Calculated properties

DFT-PBE run on YBiH2O4 [Pm, monoclinic] finished: conventional cell volume (Z = 1) = 97.98 Å³, volume per atom = 12.25 Å³
PBE+D3(BJ) run on TaWSe2Te2 [P3m1, trigonal] finished: conventional cell volume (12 atoms) = 271.4 Å³
optB86b-vdW run on TaIrCoNi [I-4m2, tetragonal] finished: conventional cell volume (Z = 2) = 105.8 Å³
DFT-PBEsol run on Mg2SSe [P-4m2, tetragonal] finished: conventional cell volume (4 atoms) = 97.10 Å³
DFT-PBEsol run on In3Al3As4Sb2 [Cm, monoclinic] finished: conventional cell volume (24 atoms) = 658.1 Å³, volume per atom = 27.42 Å³
PBE+D3(BJ) run on Pt2SnTe6 [P-3m1, trigonal] finished: conventional cell volume = 234.2 Å³, number of atoms in the cell = 9
PET-OMAD-S (machine-learned potential) run on RbK2Tl3I6 [C2/m, monoclinic] finished: conventional cell volume = 1026 Å³, number of atoms in the cell = 24
DFT-PBEsol run on PbSn3(PO4)4 [P21] finished: conventional cell volume = 639.4 Å³, number of atoms in the cell = 48, volume per atom = 13.32 Å³
DFT-PBEsol run on ScNi2Ge2 [I4/mmm, tetragonal] finished: conventional cell volume = 146.6 Å³, number of formula units Z = 2
DFT-PBEsol run on InAl3SbAs3 [P3m1, trigonal] finished: conventional cell volume = 206.0 Å³, number of formula units Z = 1
SG4 run on MoWO6 [Cmm2, orthorhombic] finished: conventional cell volume = 447.5 Å³, number of atoms in the cell = 32
DFT-r2SCAN run on Pd2AlPb3 [Fmm2, orthorhombic] finished: conventional cell volume = 524.2 Å³, number of atoms in the cell = 24
DFT-PBE run on NiCu2 [Fm-3m, cubic] finished: conventional cell volume = 165.7 Å³, number of atoms in the cell = 12
DFT-r2SCAN run on PtGaAlO5 [P2/c] finished: conventional cell volume (Z = 4) = 319.4 Å³
DFT-r2SCAN run on WFeB [Pnma, orthorhombic] finished: conventional cell volume = 125.5 Å³, number of formula units Z = 4
r²SCAN+rVV10 run on Cs2PdI3Cl [Amm2, orthorhombic] finished: conventional cell volume (14 atoms) = 623.6 Å³